compound; symmetry; system; functional; remark; E_surf [J m-2]
Ni2WTiSi2(010) surface; P2_1/m; 5.4 Å film; PBEsol; -; 2.9
YSi2 (yttrium disilicide); P6/mmm; (11-20) surface plane; r2SCAN; -; 0.6
CaBe2Ge2-type Pd2SrSb2(100) surface; -; 6.9 Å film; PBEsol; -; 0.8
CaPd3Sn2; C2/m; (100) surface; r2SCAN; -; 0.9
CdAg2SiTe3S(221) surface; Cm; -; r2SCAN; -; 0.3
calcium magnesium metasilicate diopside(110) surface; -; terminated by O (out of SiO2) over SiO (out of SiO2) and O; r2SCAN; -; 1.1
TaFeCo; Imma; (112) surface; r2SCAN; -; 2.8
Zr6CuO; P-1; (010) surface, ending in half a plane of O over Zr; r2SCAN; -; 1.7
CdK4AsP(10-2) surface; P2_1/m; -; r2SCAN; -; 0.2
Ti5Te(100) surface; Cmmm; 6.0 Å film; LDA; doubtful: it includes the strain energy of another functional's geometry; 1.7
ordered PbCdS1.5Te0.5(010) surface; Cm; 6.1 Å film; PET-MAD-S 1.6 (machine-learned potential); doubtful: the cells may differ in a second way, such as a distortion that only some of them made, so their differences needn't come from the stated change; 0.3
Co5B16(201) surface; Pmma; no spin; r2SCAN; -; 2.4